HSEsol predicts that layered perovskite distrontium ruthenate has a cell volume of 185.4 Å³ and a number of formula units Z of 2. r2SCAN gives hexagonal NaSiBO4 (P6_3) a unit cell volume of 429.7 Å³ and a number of formula units Z of 6. r2SCAN predicts that tetragonal IrPtGe4 (I4_1/amd) has a conventional cell volume of 422.1 Å³, a number of formula units Z of 4 and a volume per atom of 17.59 Å³. PBEsol predicts that orthorhombic TaCd (Cmme) has a unit cell volume of 149.6 Å³ and a number of formula units Z of 4.